Calculated properties

CuBSeS (Cc, monoclinic) by r2SCAN shifted to the HSE06 gap → theoretical absorption threshold measured from the band-gap energy 0.75 eV, photon energy at which the direct absorption coefficient reaches 10 μm⁻¹ 3.61 eV, linear absorption coefficient (direct transitions, 589 nm) 0.00 per μm, photovoltaic efficiency limit of a 0.5 μm film from direct optical transitions 2.9 %